Calculated properties

When cubic perovskite ZrBaO₃ (+3% shear strain between [110] and [001]) is calculated with HSE06+BSE, the refractive index at 589 nm including excitonic effects is 2.261.
When trigonal AlSc₂N₃ in P3̄m1, trigonal is calculated with HSE06+BSE, the refractive index at 589 nm including excitonic effects is 3.177.
We ran HSE06+BSE on monoclinic AlMg₂NaSeS₃ in Cm, monoclinic and found that its refractive index at 589 nm including excitonic effects is 2.301.
When cubic TaKO₃ in Pm3̄m, cubic (+3.6% shear strain between [110] and [001]) is calculated with HSE06+BSE, the refractive index at 589 nm including excitonic effects is 2.376. When unstrained TaKO3 (cubic perovskite, Pm-3m) is measured, the refractive index is 2.24 (at 633 nm, 298 K).
We ran HSE06+BSE on monoclinic Sr₂GeO₄ in P2₁/m, monoclinic (at 4 GPa) and found that its refractive index at 589 nm including excitonic effects is 1.896.
We ran G0W0+BSE on rock-salt MgSe in Fm3̄m, cubic (-3% biaxial strain in the (001) plane, other dimensions held) and found that its refractive index at 589 nm including excitonic effects is 2.725. In the lab, unstrained MgSe (halite type, Fm-3m) shows a refractive index of 2.48 (at 589 nm).
We ran HSE06+BSE on monoclinic ZrCaGeO₅ in C2/c, monoclinic (+1.6% biaxial strain in the (001) plane, other dimensions held) and found that its refractive index at 589 nm including excitonic effects is 2.005.
We ran HSE06+BSE on orthorhombic Ga₃Al₅N₈ in C222, orthorhombic (+1.5% uniaxial strain along [100], other dimensions held) and found that its refractive index at 589 nm including excitonic effects is 2.402.